Calculated properties

Task: estimate the r²SCAN result for Ag2AsS2 (C2/m).
Answer: wavelength of the reflectance dip 560 nm and minimum reflectance of the dip 21 %

Q: What does r²SCAN give for ScMo4 (I4/m, No. 87)?
A: The wavelength of the reflectance dip is 480 nm and the minimum reflectance of the dip is 56 %.

Q: What does r²SCAN give for La3NiGa3Sn2 (P-62m, No. 189)?
A: The wavelength of the reflectance dip is 540 nm and the minimum reflectance of the dip is 50 %.

Q: What does r²SCAN give for Y2SnGe2 (P4/mbm)?
A: The wavelength of the reflectance dip is 430 nm and the minimum reflectance of the dip is 49 %.

Q: What does r²SCAN give for NbAgZn6 (P4/mmm)?
A: The wavelength of the reflectance dip is 670 nm and the minimum reflectance of the dip is 50 %.

Q: What does r²SCAN give for Sc2Mg3Au2Zn (P-4m2, No. 115)?
A: The wavelength of the reflectance dip is 480 nm and the minimum reflectance of the dip is 38 %.

Q: What does r²SCAN give for Cs2Rb4Au2O (I4/mmm, No. 139)?
A: The wavelength of the reflectance dip is 620 nm and the minimum reflectance of the dip is 0.0 %.

Q: What does r²SCAN give for VCrIrAl (F-43m, No. 216)?
A: The wavelength of the reflectance dip is 460 nm and the minimum reflectance of the dip is 51 %.

Q: What does r²SCAN give for Ba2Au3ZnSn4 (P-4m2, No. 115)?
A: The wavelength of the reflectance dip is 520 nm and the minimum reflectance of the dip is 49 %.

Q: What does r²SCAN give for CaLaMg2 (P4/mmm, No. 123)?
A: The wavelength of the reflectance dip is 610 nm and the minimum reflectance of the dip is 54 %.

Task: estimate the r²SCAN result for SrPtAl (P213, No. 198).
Answer: wavelength of the reflectance dip 410 nm and minimum reflectance of the dip 40 %

Task: estimate the r²SCAN result for Sc5Pd4Au (P4/mmm).
Answer: wavelength of the reflectance dip 450 nm and minimum reflectance of the dip 20 %

Task: estimate the r²SCAN result for Ir2AuSi4 (R-3m, No. 166).
Answer: wavelength of the reflectance dip 540 nm and minimum reflectance of the dip 43 %

Task: estimate the r²SCAN+rVV10 result for Mg10AuBi4 (I4/m).
Answer: wavelength of the reflectance dip 430 nm and minimum reflectance of the dip 41 %

Q: What does r²SCAN give for SrPdCuP2 (I-4m2, No. 119)?
A: The wavelength of the reflectance dip is 440 nm and the minimum reflectance of the dip is 36 %.

Task: estimate the r²SCAN result for BaMg6Au4 (P-6m2, No. 187).
Answer: wavelength of the reflectance dip 650 nm and minimum reflectance of the dip 69 %

Q: What does r²SCAN give for CrNi2Pt (I-4m2, No. 119)?
A: The wavelength of the reflectance dip is 630 nm and the minimum reflectance of the dip is 62 %.

Task: estimate the r²SCAN result for Cu2SeF (C2/m, No. 12).
Answer: wavelength of the reflectance dip 420 nm and minimum reflectance of the dip 12 %

Q: What does r²SCAN give for CaZrZn17 (R3m)?
A: The wavelength of the reflectance dip is 580 nm and the minimum reflectance of the dip is 58 %.